Calculated properties

We ran PET-MAD-S 1.6 (machine-learned potential) on Ba2GaNbO6 in Fm-3m and found that its volume of the conventional unit cell (40 atoms) is 525.7 Å³ and its volume per atom is 13.14 Å³.
When Sr5O4 in Cmcm is calculated with DFT (r2SCAN), the unit-cell volume is 3159 Å³ and the number of atoms in the cell is 144.
When Rb3NbO8 in I-42m is calculated with SevenNet-l3i5 (machine-learned potential), the unit-cell volume (24 atoms) is 428.9 Å³ and the volume per atom is 17.87 Å³.
When hcp Y in P63/mmc is calculated with DFT (LDA), the volume of the conventional unit cell is 59.86 Å³, the number of atoms in the cell is 2 and the volume per atom is 29.93 Å³.
When MoSi2-type Au2Al is calculated with DFT (r2SCAN), the conventional cell volume is 98.33 Å³ and the number of formula units Z is 2.
We ran DFT-PBEsol on ZrHf3O8 in Cm and found that its cell volume V is 333.0 Å³ and its number of formula units Z is 2.
We ran DFT (r2SCAN) on Ta2PdS5 in C2/m and found that its unit cell volume (32 atoms) is 616.0 Å³.
When La2NBi in P4/nmm is calculated with MACE-MPA-0 (machine-learned potential), the cell volume is 222.0 Å³ and the number of atoms in the cell is 8.
We ran DFT (r2SCAN) on Pb4SnSe3Te2 in I4mm and found that its unit-cell volume is 630.2 Å³ and its number of formula units Z is 2.
When V2Ni3Zn in P4/mmm is calculated with DFT (r2SCAN), the conventional cell volume (6 atoms) is 69.68 Å³.
When 3R-CuInO2 is calculated with MACE-MPA-0 (machine-learned potential), the cell volume V (hexagonal axes) is 172.8 Å³ and the number of formula units Z is 3.
When FeSi2 in P6/mmm is calculated with DFT (r2SCAN), the cell volume V is 39.01 Å³ and the number of formula units Z is 1.
We ran DFT-PBEsol on Ga3AlBi3N in Pmm2 and found that its unit cell volume (8 atoms) is 186.4 Å³.
We ran DFT-PBEsol on Mn3Ge in Pm-3m and found that its volume of the conventional unit cell is 46.37 Å³ and its number of formula units Z is 1.
When La2TiFeO6 in R-3 is calculated with DFT-PBEsol, the conventional cell volume (hexagonal axes, 30 atoms) is 359.7 Å³.
We ran vdW-DF3-opt2 on rock salt SnS and found that its unit cell volume is 196.2 Å³ and its number of atoms in the cell is 8.
When La5Pd5Zn2 in C2/m is calculated with DFT (r2SCAN), the cell volume (24 atoms) is 579.8 Å³.
We ran DFT (LDA) on C14H10In2Cl4O4 in P-1 and found that its unit cell volume (34 atoms) is 407.1 Å³.
We ran PET-MAD-S 1.6 (machine-learned potential) on BaPdSn2 in Cmcm and found that its cell volume is 445.3 Å³ and its number of atoms in the cell is 16.
When Sr2ZrTiO6 in I4/m is calculated with MACE-MPA-0 (machine-learned potential), the volume of the unit cell is 266.3 Å³ and the number of formula units Z is 2.
When TlAlSi2S6 in P1 is calculated with r2SCAN+rVV10, the cell volume is 448.4 Å³ and the number of formula units Z is 2.
We ran DFT (r2SCAN) on MnFe3Co in Cmmm (remark: doubtful) and found that its cell volume V is 242.3 Å³, its number of formula units Z is 4 and its volume per atom is 12.12 Å³.
We ran hybrid DFT (HSE06) on Lu6MgSnO12 in R-3 and found that its unit cell volume (hexagonal axes) is 3240 Å³ and its number of atoms in the cell is 240.
When WSnS4 in Pmmn is calculated with rev-vdW-DF2, the volume of the conventional unit cell is 251.5 Å³ and the number of formula units Z is 2.
When Hf3Ta3NiGa2 in P-62m is calculated with DFT (r2SCAN), the volume of the conventional unit cell is 160.3 Å³ and the number of formula units Z is 1.
We ran HISS on WFe3 in Pm-3m (remark: doubtful) and found that its conventional cell volume (Z = 1) is 59.32 Å³.
When La2NiRuGe2 in P-4m2 is calculated with DFT (r2SCAN), the cell volume is 129.2 Å³ and the number of formula units Z is 1.
When WMoSi4 in P2 is calculated with PET-OMat-S+D3(BJ) (machine-learned potential), the cell volume is 236.2 Å³, the number of formula units Z is 3 and the volume per atom is 13.12 Å³.
We ran hybrid DFT (HSE06) on ScIr3B2 in P6/mmm and found that its cell volume V is 76.36 Å³, its number of atoms in the cell is 6 and its volume per atom is 12.73 Å³.
When AgHg2InSeS3 in Cm is calculated with HISS+SOC, the volume of the unit cell is 410.4 Å³, the number of atoms in the cell is 16 and the volume per atom is 25.65 Å³.
When AlMoO4 in C2/m is calculated with DFT (r2SCAN), the volume of the conventional unit cell is 236.2 Å³ and the number of formula units Z is 4.
When AgCr4NiSe8 in F-43m is calculated with DFT-PBEsol (remark: doubtful), the unit-cell volume (Z = 4) is 1091 Å³.